| crystal | space group | functional | net magnetic moment per formula unit [μB] |
|---|---|---|---|
| Si2AsH4 | R-3 | r2SCANh | 0.00 |
| perovskite-type SmRh₃B | - | HSE06 | 4.27 |
| uzonite (tetraarsenic pentasulfide) | - | r2SCAN+D4 | 0.00 |
| Ruddlesden–Popper Ba₃Zr₂O₇ | - | r2SCAN0 | 0.00 |
| Mg₂In₂O₅ | No. 55 | r²SCAN | 0.00 |
| barium sulphate | No. 63 | PBE | 0.00 |
| Ni₂Sn₃O₈ | No. 166 | r2SCAN+U | 0.00 |
| CsKLi₂Mn₄As₄ | No. 99 | r²SCAN | 0.00 |